Calculated properties

HSE06 run on ordered Ta₁.₅Nb₀.₅S₅ (P1) (remark: doubtful: it includes the strain energy of another functional's geometry) finished: energy of mixing from Ta2S5 and Nb2S5 in the C2/c structure = 0.782 meV/atom